1. Cl4CuGa (I-4): r²SCAN (remark: doubtful: it relaxed to a cell whose proportions differ from the given one's by over 8%) lowest optical phonon at the zone centre (negative if imaginary) 55.18 cm⁻¹
2. Al2SSe2 (Cm): PET-OMAD-S (machine-learned potential) lowest optical phonon at the zone centre (negative if imaginary) 51.74 cm⁻¹, mean lattice thermal conductivity at 300 K 6.819 W/(m K), mean lattice thermal conductivity at 300 K with a single isotope of each element 7.071 W/(m K)
3. S4SnW (P2/m): r2SCAN+rVV10 lowest optical phonon at the zone centre (negative if imaginary) -40.22 cm⁻¹
4. Ga3In2Sb5 (I-4m2): r²SCAN lowest optical phonon at the zone centre (negative if imaginary) 37.83 cm⁻¹, mean lattice thermal conductivity at 300 K 12.83 W/(m K), lattice thermal conductivity across the c axis at 300 K 14.55 W/(m K), mean lattice thermal conductivity at 300 K with a single isotope of each element 12.96 W/(m K)
5. Cd4HgS3Te2 (R3m): SevenNet-0+D3(BJ) (machine-learned potential) lowest optical phonon at the zone centre (negative if imaginary) 17.94 cm⁻¹
6. chalcopyrite As2GeZn: HSE06 lowest optical phonon at the zone centre (negative if imaginary) 74.06 cm⁻¹
7. AlGaN2 (R3m): PBEsol lowest optical phonon at the zone centre (negative if imaginary) 175.4 cm⁻¹, mean lattice thermal conductivity at 300 K 143.7 W/(m K), lattice thermal conductivity across the c axis at 300 K 162.1 W/(m K), lattice thermal conductivity along the c axis at 300 K 106.8 W/(m K), mean lattice thermal conductivity at 300 K with a single isotope of each element 155.8 W/(m K)
8. AgSnY2 (Amm2): HSE03 lowest optical phonon at the zone centre (negative if imaginary) 76.27 cm⁻¹
9. B2Ni3Y (P6/mmm): PBEsol lowest optical phonon at the zone centre (negative if imaginary) 137.9 cm⁻¹
10. O6PbSc2Ti (R3), +3.6% (0001) biaxial strain, out-of-plane dimension fixed: PBEsol lowest optical phonon at the zone centre (negative if imaginary) 54.30 cm⁻¹, mean electronic relative permittivity 6.137, long-wavelength refractive index (mean over directions) 2.477, birefringence (extraordinary less ordinary index) -0.129
11. HfSi4C5 (Cm): PET-OMat-S (machine-learned potential) lowest optical phonon at the zone centre (negative if imaginary) 103.2 cm⁻¹
12. Cd3Si2Sn2Sr2Zn (C2), lattice fixed to that of Sr2ZnCd3Ge2Si2: r²SCAN lowest optical phonon at the zone centre (negative if imaginary) -66.08 cm⁻¹
13. Hf2N6Ti3Zr (C2/m), pressure: 12 GPa: r²SCAN lowest optical phonon at the zone centre (negative if imaginary) 100.2 cm⁻¹
14. HfO6Sb2Sr (R3): r²SCAN lowest optical phonon at the zone centre (negative if imaginary) 53.13 cm⁻¹
15. Cd3SSe2TeZn (Cm), +3% axial strain along [010] at fixed cross-section: PET-OMat-S (machine-learned potential) lowest optical phonon at the zone centre (negative if imaginary) 34.54 cm⁻¹
16. InLuO3 (Imma): PBEsol lowest optical phonon at the zone centre (negative if imaginary) -129.6 cm⁻¹